Calculations on Np₃RbO₉ [Pm, monoclinic] with r²SCAN yield a magnetic moment of 2.00 μB/formula unit.
With r²SCAN, we obtain for Ta₃O₄N [C2/m, monoclinic] a net magnetic moment of 1.0 μB per formula unit.
With LDA, we obtain for Ni₂Co₃IrRu₂ [Pmmm, orthorhombic] (remark: another spin order may be lower) a net moment per formula unit of 4.76 μB.
With r²SCAN, we obtain for Cu₅NiPt₄ [C2/m, monoclinic] (remark: another spin order may be lower) a total spin moment of 1.48 μB/formula unit.
With PBEsol, we obtain for Cu₅Co [P4/mmm, tetragonal] (remark: another spin order may be lower) a net moment per formula unit of 1.66 μB.
With r²SCAN, we obtain for Ta₂HfAs [Cmcm, orthorhombic] a net moment of 0.00 μB/formula unit.
With r²SCAN, we obtain for Fr2KCdF6 [Fm-3m] a total spin moment of 1.0 μB per formula unit.
Calculations on Ta₂TiYO₈ [I4̄, tetragonal] with r²SCAN (remark: another spin order may be lower) yield a total spin moment of 1.00 μB per formula unit.
With rev-vdW-DF2, we obtain for Bi₂LiKO₄ [C2, monoclinic] a net magnetic moment of 0.00 μB per formula unit.
With mBEEF, we obtain for IrMnO₄ [P2/m, monoclinic] (remark: doubtful; another spin order may be lower) a net moment of 2.07 μB/formula unit.
With r²SCAN+rVV10, we obtain for TlF3 [Pnma] a magnetic moment of 0.00 μB per formula unit.
Calculations on MnFePtNi [P4mm] with r²SCAN (remark: not the ground state) yield a total spin moment of 8.43 μB/formula unit.
Calculations on Mn3FeB2C2 [Pm] with PBEsol (remark: another spin order may be lower) yield a total spin moment of 5.62 μB/formula unit.
Calculations on DyNi4Cd [F-43m] with r²SCAN (remark: 4f moments left out; the magnetic order is undecided) yield a total magnetic moment per formula unit of 0.62 μ_B.
Calculations on Ru₂Mg₃La₃ [C2/m, monoclinic] with r²SCAN+rVV10 yield a net magnetic moment of 0.00 μB/formula unit.
With r²SCANh, we obtain for NbTi₇InSi₁₅O₄₈ [P1, triclinic] a total spin moment of 0.00 μB/formula unit.
With r²SCAN+rVV10, we obtain for FeRbF₃ [P4/mmm, tetragonal] a magnetic moment of 0.00 μB/formula unit.
Calculations on wolframite nickel tungstate with HSEsol (remark: not the ground state) yield a net magnetic moment of 2.00 μB per formula unit.
Calculations on VSbO₅ [P2₁2₁2₁, orthorhombic] with r²SCAN yield a magnetic moment per formula unit of 0.00 μB.
Calculations on AuO [I4₁/a, tetragonal] with r²SCAN yield a total spin moment of 0.00 μB/formula unit.
Calculations on Cu₃Ni₂Li [Pmma, orthorhombic] with r²SCAN+rVV10 (remark: the magnetic order is undecided) yield a magnetic moment of 0.00 μB/formula unit.
With r²SCAN, we obtain for AlPt₅Cr₂ [Pbam, orthorhombic] a total magnetic moment of 7.1 μB/formula unit.
Calculations on strontium orthotellurate (Sr₃TeO₆) [P2₁/c, monoclinic] with r²SCAN yield a total spin moment of 0.00 μB/formula unit.
Calculations on MnPdNi2 [R3m] with PBEsol (remark: not the ground state; doubtful) yield a magnetic moment of 2.94 μB per formula unit.